DFT results

According to DFT-r2SCAN, Ba2Zn2GeSn in P-6m2 (remark: doubtful) has a ρph(300 K) in the ab plane of 50.44 μΩ cm, a phonon-induced electrical resistivity in the c direction at 300 K of 168.4 μΩ cm, an electron-phonon mass enhancement parameter λ of 0.202 and a mean free path of electrons at 300 K of 9.870 nm.
According to DFT-r2SCAN, Sc₂Ir₂GaAl₃ in Cm, #8 has an electric field gradient (EFG) Vzz at gallium nuclei of 4.55 ×10²¹ V/m², an asymmetry parameter of the electric field gradient at Ga of 0.11, a Ga quadrupolar coupling constant CQ (absolute value) of 18.8 MHz and a highest zero-field quadrupole resonance frequency of the Ga nuclei of 9.43 MHz.
At the r2SCAN+rVV10 level, cubic SrTiO₃(110) covered by hexagonal TaSi₂(10-10) shows a smallest cross-interface atomic separation of 1.70 Å and a dipole potential step across the interface of -0.07 eV.
At the r2SCAN+rVV10 level, GdThAs₂ in R-3m, #166 shows a calculated E_gap of 0.0 eV.
At the r2SCAN+rVV10 level, RbY₂AgS₄ in Cmcm, #63 shows a heat of formation of -1.9 eV atom⁻¹.
At the DFT-r2SCAN level, MgNiIn4 in I4/mcm shows a Ni 3d projected DOS at the Fermi level (states/eV per Ni atom) of 0.39, an In 5s projected DOS at the Fermi level (states/eV per In atom) of 0.092 and an In 5p projected DOS at the Fermi level (states/eV per In atom) of 0.35.
At the r2SCAN with HSE06 band edges level, a C-for-P substitution in CoP₃ skutterudite shows a (0/-) acceptor level above the valence band of 0.01 eV and a (0/-) acceptor level below the conduction band of 0.18 eV.
According to r2SCAN+rVV10, amorphous Sb17Ge5Se78 (remark: a learned potential made the glass; this method failed its lab check; its conductivities tend to be low) has an Allen-Feldman thermal conductivity at 100 K of 0.127 W/m-K, an Allen-Feldman thermal conductivity at 150 K of 0.133 W/m-K, an Allen-Feldman thermal conductivity at 200 K of 0.135 W/m-K, an Allen-Feldman thermal conductivity at 250 K of 0.136 W/m-K, an Allen-Feldman thermal conductivity at 400 K of 0.137 W/m-K and an Allen-Feldman thermal conductivity at 500 K of 0.138 W/m-K.